Calculated properties

With r2SCAN with HSE06 band edges, we obtain for Fe_Ca in Sr₂CaO₃ (P3̄m1) an emission width at 300 K (hole capture at charge 0) of 0.63 eV.
With r2SCAN with HSE06 band edges, we obtain for V_K in KErO₂ (R3̄m) (remark: further charges may be stable) an emission width at 300 K (electron capture at charge 0) of 0.59 eV.
Calculations on Al on Sc's site in Sr6Sc2Al4O15 (C2) with r2SCAN with HSE06 band edges (remark: further charges may be stable) yield an emission width at 300 K (electron capture at charge +1) of 0.74 eV.
Calculations on Alᵢ in andalusite (Al₂SiO₅) with r2SCAN with HSE06 band edges (remark: further charges may be stable) yield an emission width at 300 K (hole capture at charge +1) of 0.79 eV.
Calculations on Ga_Be in alpha-beryllium chloride (Ibam) with r2SCAN+rVV10 with HSE06 band edges yield an emission width at 300 K (electron capture at charge +1) of 0.74 eV.
With r2SCAN with HSE06 band edges, we obtain for Si_V in Ca₂VO₄Cl (Pbcm) (remark: further charges may be stable) an emission width at 300 K (electron capture at charge 0) of 0.74 eV.
With r2SCAN with HSE06 band edges, we obtain for Al_P in Ca₃Al₂P₄ (C2/c) (Wyckoff site 8f, x = 0.11, y = 0.33, z = 0.48) (remark: further charges may be stable) an emission width at 300 K (hole capture at charge -1) of 0.34 eV.
With r2SCAN with HSE06 band edges, we obtain for Sb_Ge in SrCu₂GeSe₄ (Ama2) an emission width at 300 K (electron capture at charge +1) of 0.28 eV.